CrIr in Pmma was studied in DFT-HSE06, where its unit cell volume equals 50.31 Å³, its number of formula units Z equals 2 and its volume per atom equals 12.58 Å³. beryllium sulphate in R-3 was studied in r2SCAN+rVV10, where its unit cell volume (hexagonal axes, Z = 6) equals 415.8 Å³ and its volume per atom equals 11.55 Å³. NpBa2I8 in C2/m was studied in r2SCAN+U, where its unit cell volume (22 atoms) equals 1135 Å³ and its volume per atom equals 51.61 Å³. Within r2SCAN+rVV10, C10H24BrN2NaO5 in C2 is found to have a unit cell volume of 721.5 Å³, a number of formula units Z of 2 and a volume per atom of 8.390 Å³. CdPb4Te5 in C2/m was studied in MACE-MPA-0 (machine-learned potential), where its unit cell volume (20 atoms) equals 679.0 Å³. Ga2CuGeN4 in P-6m2 was studied in DFT-PBEsol, where its unit cell volume equals 87.08 Å³ and its number of formula units Z equals 1. ZnCuBa2 in P6_3/mmc was studied in DFT-r2SCAN, where its unit cell volume equals 304.2 Å³ and its number of formula units Z equals 2. NbFe2Rh3 in P-62m was studied in DFT-r2SCAN, where its unit cell volume equals 83.40 Å³ and its number of formula units Z equals 1. Ga2Mg2Se2S3 in P-3m1 was studied in HSE06+D3, where its unit cell volume equals 184.7 Å³, its number of atoms in the cell equals 9 and its volume per atom equals 20.52 Å³. Within DFT-r2SCAN, Zr5Ge3P in P6_3/mcm is found to have a unit cell volume of 338.0 Å³ and a number of formula units Z of 2. Within PET-OMAD-S (machine-learned potential), Hf2Te3Se5 in Pm is found to have a unit cell volume of 262.6 Å³ and a number of formula units Z of 1. VHfO4 in Pmn2_1 was studied in DFT (LDA) (remark: doubtful), where its unit cell volume (12 atoms) equals 143.0 Å³ and its volume per atom equals 11.91 Å³.